DFT results

r²SCAN+D4 run on MgO6Zn5 [P-3m1, #164], +1% uniaxial strain parallel to [0001] (remark: without LO-TO splitting) finished: highest-frequency Γ mode without LO–TO splitting = 621 cm-1